DFT results

AsPO5 [C2/c] by r2SCAN shifted to the HSE06 gap => static refractive index n(0) 1.78, high-frequency dielectric constant 3.16, real part of the complex refractive index at 589 nm 1.80, Δn(λ → ∞) 0.034, double refraction for 589 nm light 0.036, Abbe no. 51
Sr$_2$Ir$_2$Sn [#15], (100) surface, 9.9 Å thick film by DFT-LDA (remark: doubtful: it includes the strain energy of another functional's geometry) => surface energy 1.43 J m-2
BaGa$_2$HfO$_6$ [#148] by r2SCAN meta-GGA => bulk modulus B$_0$ 111 GPa
Pb2In3PaSe6 [C2/m] by r2SCAN+rVV10 => V$_{zz}$(Pb) -2.28 ×10²¹ V/m², EFG asymmetry parameter η at the Pb site 0.57, V$_{zz}$(Pa) 6.21 ×10²¹ V/m², EFG asymmetry parameter η at the Pa site 0.56